DFT results

[r2SCAN] Ag3Pd3Pt (space group R-3): interband ε2 (3 eV) = 10, interband ε2 (5 eV) = 4.9
[r2SCAN] HPPaRu (space group P4/nmm): interband ε2 (3 eV) = 23, interband ε2 (5 eV) = 10
[r2SCAN] La2SnZn2 (space group Cmmm): interband ε2 (3 eV) = 13, interband ε2 (5 eV) = 8.2
[r2SCAN] Ga4La2Ni3Rh (space group P-4m2): interband ε2 (3 eV) = 10, interband ε2 (5 eV) = 6.5
[r2SCAN] Pt4ScZn3 (space group I4/mmm): interband ε2 (0.5 eV) = 31, interband ε2 (0.75 eV) = 42, interband ε2 (1 eV) = 39, interband ε2 (1.25 eV) = 36, interband ε2 (1.5 eV) = 33, interband ε2 (2 eV) = 23
[r2SCAN] B2Co5GaZn2 (space group P4/mbm): interband ε2 (3 eV) = 9.4, interband ε2 (5 eV) = 9.3
[r2SCAN] CuRh3Zr2 (space group P-3m1): interband ε2 (0.5 eV) = 62, interband ε2 (0.75 eV) = 41, interband ε2 (1 eV) = 34, interband ε2 (1.25 eV) = 28, interband ε2 (1.5 eV) = 23, interband ε2 (2 eV) = 22
[r2SCAN] Cu3In (space group Pmmn): interband ε2 (0.5 eV) = 55, interband ε2 (0.75 eV) = 28, interband ε2 (1 eV) = 12, interband ε2 (1.25 eV) = 6.2, interband ε2 (1.5 eV) = 4.0, interband ε2 (2 eV) = 2.4